Simulation summary

| crystal | symmetry | functional | unit cell volume [Å³] | number of formula units Z |
|---|---|---|---|---|
| TlDy₂CuS₄ | Cmcm, #63 | r2SCAN | 732.2 | 4 |